HSE06 run on Ag2GeS2Te (space group Imm2) (remark: doubtful: it includes the strain energy of another functional's geometry) finished: formation energy from the elements = -0.26 eV atom⁻¹
r2SCAN run on BaSr3Mg2SbAs3 (space group Cm) finished: formation energy from the elements = -1.22 eV atom⁻¹
PBEsol run on MgCd3S3Se (space group Fmmm) finished: formation energy from the elements = -0.73 eV atom⁻¹
HSE06 run on O8Si2SnZn3 (space group C2/m) finished: formation energy from the elements = -1.90 eV atom⁻¹
r2SCAN run on Au2HgK6O (space group C2/m) finished: formation energy from the elements = -0.52 eV atom⁻¹
r2SCAN run on Ba2PPt8 (space group Amm2) finished: formation energy from the elements = -0.74 eV atom⁻¹
rSCAN run on Al3Mn4Ta (space group P4/mmm) (remark: doubtful: it includes the strain energy of another functional's geometry) finished: formation energy from the elements = -0.21 eV atom⁻¹
r2SCAN run on Mg2O (space group Fd-3m) finished: formation energy from the elements = -1.70 eV atom⁻¹
rVV10 run on Ti3InN (space group Pm-3m) finished: formation energy from the elements = -0.85 eV atom⁻¹
r2SCAN run on AuMo12O48Sc7 (space group P1) finished: formation energy from the elements = -2.50 eV atom⁻¹
rMS-RPBEl run on Al2BGaN4 (space group I-42m) finished: formation energy from the elements = -0.86 eV atom⁻¹
PET-OMAD-S (machine-learned potential) run on Al4Ga2Sr (space group Cmmm) finished: formation energy from the elements = -0.22 eV atom⁻¹
r2SCAN run on In5NiY (space group P4/mmm) finished: formation energy from the elements = -0.39 eV atom⁻¹
r2SCAN run on Ni3Ge0.75Sn0.25 (space group Pm-3m), random alloy finished: formation energy from the elements = -0.20 eV atom⁻¹
r2SCAN+rVV10 run on HgPuRbS3 (space group Cmcm) finished: formation energy from the elements = -1.38 eV atom⁻¹
r2SCAN+U run on CoFeKO8P2 (space group P21/c) finished: formation energy from the elements = -2.25 eV atom⁻¹
HSE06 run on MgTaTi (space group P4/nmm) (remark: doubtful: it includes the strain energy of another functional's geometry) finished: formation energy from the elements = 0.07 eV atom⁻¹
r2SCAN+rVV10 run on Ga4Te3 (space group Pnnm) finished: formation energy from the elements = -0.27 eV atom⁻¹
r2SCAN run on Ca4Ta2O9 (space group Pbcn) finished: formation energy from the elements = -3.29 eV atom⁻¹
SOGGA run on Ge2NiPd2Ru (space group P-4m2) finished: formation energy from the elements = -0.36 eV atom⁻¹
revTPSS run on Na2MoO4 (space group Fd-3m) finished: formation energy from the elements = -2.01 eV atom⁻¹ [experiment: formation enthalpy = -1466 kJ/mol (298 K)]
r2SCAN run on Dy2HoNa3S6 (space group C2/m) finished: formation energy from the elements = -2.15 eV atom⁻¹
r2SCAN+rVV10 run on As5La4Mn2 (space group P-3m1) finished: formation energy from the elements = -1.45 eV atom⁻¹
MACE-MPA-0 (machine-learned potential) run on AuBr6Cs2Cu (space group I4/mmm) finished: formation energy from the elements = -1.08 eV atom⁻¹